hybrid DFT (HSE06) predicts that the (101) facet of tetragonal BaMn2P2 (barium manganese phosphide) in I4/mmm (terminated by a half layer of Ba over Mn, from the bulk band edges) has a VBM depth below vacuum of 2.62 eV. r²SCAN+U gives BiNiIrO6 in P42nm an E_f of -1.06 eV per atom. r²SCAN with HSE06 band edges predicts that La on Ba's site in double perovskite Ba2YSbO6 in Fm-3m has a (+/−) defect level above the top of the valence band of 4.50 eV and a (+/−) defect level below the bottom of the conduction band of 1.22 eV. DFT (PBEsol) predicts that monoclinic B3PAsSb in Cm (remark: doubtful) has an average high-frequency dielectric constant of 10.56, an average lattice thermal conductivity at room temperature of 149.3 W m-1 K-1, an average κL at room temperature (isotopically pure) of 171.1 W m-1 K-1 and a n_avg (long-wavelength limit, mean over directions) of 3.250. PET-OMat-S (machine-learned potential) gives tetragonal ErNbSi (erbium niobium silicide) in P4/nmm a cell volume per atom of 20.5 Å³/atom. DFT (r2SCAN) gives YAu4Sn2 in R-3m a Vzz(Y) of -0.44 ×10²¹ V/m² and an EFG asymmetry parameter η at the Y site of 0.00. DFT (r2SCAN) predicts that tetragonal ordered MgHf0.5Zr4.5 in P4/mmm has an absorptive part of the interband relative permittivity at 0.5 eV of 90, an absorptive part of the interband relative permittivity at 0.75 eV of 76, an absorptive part of the interband relative permittivity at 1 eV of 54, an absorptive part of the interband relative permittivity at 1.25 eV of 44, an absorptive part of the interband relative permittivity at 1.5 eV of 30 and an absorptive part of the interband relative permittivity at 2 eV of 21. DFT (r2SCAN) predicts that monoclinic CaSnV2O8 (calcium tin vanadium oxide) in C2/m has a highest longitudinal-optic (LO) polar mode frequency of 1016 cm-1. hybrid DFT (HSE06) gives tetragonal Rb2MoOBr5 in I4mm (cell parameters taken from Cs2MoOBr5) a largest local magnetic moment (spin contribution) of 0.482 μ_B. r²SCAN+rVV10 gives trigonal CsYGeCl6 in P312 an occupation n_5p per Cs atom of 6.0, a DOS-weighted average of E − E_VBM over occupied Cs 5p states of -6.75 eV, an occupation n_4d per Y atom of 1.6, an occupation n_4s per Ge atom of 2.0, a DOS-weighted average of E − E_VBM over occupied Ge 4s states of -5.26 eV and an occupation n_4p per Ge atom of 1.4. DFT (r2SCAN) predicts that orthorhombic Zr3P (zirconium phosphide) in Pnma has an absorption cross section per unit volume of a small sphere in water from 400 to 700 nm of 14 μm²/μm³ and an absorption cross section per unit volume of a small sphere in water from 700 to 1350 nm of 4.5 μm²/μm³. mBJ predicts that monoclinic Li4Sr4As3P in Pm (at 2 GPa) has an effective mass of electrons of 0.52 m_0. DFT (PBEsol) predicts that Pd5Hf in Cmmm has an E_f of -0.63 eV per atom. hybrid DFT (HSE06) predicts that the (Be_Si–B_C) defect complex in 4H-carborundum (remark: B_C–Be_Si(+3) can rearrange into a lower defect; B_C–Be_Si can rearrange into a lower defect; shallow levels aren't counted) has a highest stable charge state of 3 e. r²SCAN+rVV10 gives a film of BaAu2P4(011) on WSe2(0001) a work per unit area to separate the interface into two free surfaces of 0.344 J m⁻², a shortest interatomic distance across the interface of 3.09 Å and an interface dipole Δ of 0.468 eV. r²SCAN+rVV10 gives triclinic ScPSe2S2 in P-1 a second-order elastic constant C44 of 6.7 GPa, a second-order elastic constant C55 of 8.3 GPa, a second-order elastic constant C66 of 21.8 GPa, a second-order elastic constant C14 of 1.9 GPa, a second-order elastic constant C15 of -3.9 GPa and a second-order elastic constant C16 of -16.6 GPa. r²SCAN+rVV10 predicts that a film of BaNb4O6(001) on AlInP2(100) [zincblende (110)] (remark: this method failed a lab check: work of separation) has a work per unit area to separate the interface into two free surfaces of 0.78 J m⁻². DFT (r2SCAN) gives hexagonal Pr-Ni-Sn compound PrNi5Sn in P6_3/mmc an orbital-resolved DOS at EF for Pr 5d (eV⁻¹ per Pr atom) of 0.30, an orbital-resolved DOS at EF for Ni 3d (eV⁻¹ per Ni atom) of 0.67, an orbital-resolved DOS at EF for Sn 5s (eV⁻¹ per Sn atom) of 0.057 and an orbital-resolved DOS at EF for Sn 5p (eV⁻¹ per Sn atom) of 0.39. r²SCAN+rVV10 gives monoclinic Na2LiTl3I6 (sodium lithium thallium iodide) in C2/m an E_f of -1.06 eV per atom. hybrid DFT (HSE06) gives CaSb in P63/mmc (+4.5% biaxial strain in the (0001) plane) a direction-averaged in-plane stress σip (positive for tension) of 3.459 GPa. DFT (r2SCAN) predicts that tetragonal tetrapalladium sulfide (Pd4S) in P-42_1c has a plasma energy of 2.63 eV, an rms electron group velocity at EF of 2.87 ×10⁵ m/s, a figure of merit ρ0λ of 21.5 ×10⁻¹⁶ Ω m², a lowest free-carrier plasma energy of 2.07 eV, a maximum Drude plasma frequency of 2.87 eV and a resistivity–mean free path product along the best axis of 18.2 ×10⁻¹⁶ Ω m². DFT (r2SCAN) predicts that tetragonal Fe4CoNiPd2Al8 in I4/mmm has a maximum local magnetic moment of 2.39 μ_B, a spontaneous magnetization of 0.15 T, an absolute value of the spin polarization at EF of 8 % and an energy advantage of parallel spin alignment over the best alternative arrangement of -93 meV per magnetic atom. r²SCAN+rVV10 predicts that hexagonal CaIn2P2 (calcium indium phosphide) in P6_3/mmc has an incompressibility of 62 GPa. DFT (r2SCAN) gives monoclinic Ca-Mg-Cu-Ga compound Ca2Mg3Cu2Ga in Cm a lightness in the CIE L*a*b* color space of 86, an a* (CIELAB colour) of 1, a CIE 1976 b* coordinate of 3 and a CIELAB chroma C* of 3.